Calculated properties

With r2SCAN+U, we obtain for Ni5Ti(PO4)6 (R3) a mean Bader atomic volume of nickel of 8.8 Å^3, a mean Bader atomic volume of titanium of 6.8 Å^3, a mean Bader atomic volume of phosphorus of 2.8 Å^3 and a mean Bader atomic volume of oxygen of 14.7 Å^3.

With r2SCAN+rVV10, we obtain for C12H12Br2CdN4O6 (Fdd2) a theoretical electronic band gap of 2.18 eV.

With GGA-PBEsol, we obtain for W-site Ti (TiW) (next to 2 Mo, 4 Pt and 6 W) in ordered W₁.₅Mo₁.₅Pt (P4mm, No. 99) (1 of 12 replaced) a D(E) averaged from about 0.4 eV below to about 0.4 eV above E_F of 0.846 states/eV per atom.

Calculations on Mn4GeSi3 (R3) with r²SCAN yield a shear modulus of 100 GPa and a Young's modulus of elasticity of 250 GPa.

Calculations on p-type conduction in Mg(NO₃)₂·2H₂O (P2₁/c, No. 14) with r2SCAN + spin-orbit coupling (remark: The holes are so heavy that they may hop rather than move in bands, which the calculation assumes) yield a S at carrier concentration 1e+18 cm⁻³ and T = 600 K of 851 μV K⁻¹, a S at carrier concentration 1e+19 cm⁻³ and T = 600 K of 652 μV K⁻¹, a S at carrier concentration 1e+20 cm⁻³ and T = 600 K of 454 μV K⁻¹ and a S at carrier concentration 1e+21 cm⁻³ and T = 600 K of 254 μV K⁻¹.

With DD-RSH-CAM, we obtain for Au₂AsPO₈ (C2, No. 5) (+3.6% [010] uniaxial strain, lateral dimensions fixed) a theoretical electronic band gap of 5.35 eV.

Calculations on defect chalcopyrite HgAl₂Te₄ with Boltzmann equation in r2SCAN+rVV10 yield a max-to-min anisotropy ratio of the phonon thermal conductivity at 300 K from r²SCAN BTE calculations of 1.05, a minimum principal component of κ_ph(300 K) from the BTE at the r²SCAN level of 1.83 W/(m·K), a mean fractional phonon linewidth ⟨Γ/ω⟩ at T = 300 K from vdW-corrected r²SCAN of 1.3 % and an average κ_L at 300 K (BTE, r2SCAN) of 1.89 W/(m·K).

Calculations on VIr2Rh (P4/mmm) (+2% biaxial strain in the (110) plane, other dimensions held) with optB88-vdW yield a frequency of the lowest Γ-point optical mode (negative values denote imaginary frequencies) of 41.45 1/cm.

With r²SCAN, we obtain for a (11-22)-oriented surface of CaBeGe (P-6m2, No. 187) a work function of 3.74 eV.

With r2SCAN+rVV10, we obtain for Sn₃Se₄ (Cmmm, No. 65) a mean atomic volume of 27.5 Å3/atom.

With r2SCAN+rVV10, we obtain for K₄BiF (Cmcm, No. 63) an a-axis hole effective mass of 0.44 m0, a m_h* along c of 6.0 m0 and a hole effective mass along [010] of 6.1 m0.

With r²SCAN, we obtain for glassy Ti₀.₄₉Ta₀.₂B₀.₃₁ (remark: a learned potential made the glass; this method failed its lab check) a κ_tot at 100 K of 1.60 W/(m·K), a κ_tot at 150 K of 2.29 W/(m·K), a κ_tot at 200 K of 2.95 W/(m·K), a κ_tot at 250 K of 3.59 W/(m·K), a κ_tot at 400 K of 5.52 W/(m·K) and a κ_tot at 500 K of 6.81 W/(m·K).

Calculations on K₂MgSnBr₆ (P2₁/c, No. 14) with r2SCAN+rVV10 yield a minimum magnesium–bromine bond distance d_min of 2.67 Å, a minimum tin–bromine bond distance d_min of 2.95 Å and a minimum potassium–bromine bond distance d_min of 3.24 Å.

With r²SCAN, we obtain for NdP₃O₉ (C222₁, No. 20) a neodymium phonon band centre of 140 1/cm, a phosphorus phonon band centre of 646 1/cm and an oxygen phonon band centre of 522 1/cm.

With r2SCAN+rVV10, we obtain for ML ZrNCl in contact with RuO₂(110) an unrelaxed W_sep of 0.310 J/m^2, an interfacial spacing of 2.41 Å, a work function Φ of the contact of 5.49 eV and a vacuum level (VL) shift due to the added sheet of -0.0982 eV.

With r²SCAN, we obtain for Y₄CTe (C2/c, No. 15) an electronic density of states at the Fermi level N(E_F) of 0.65 per eV per atom.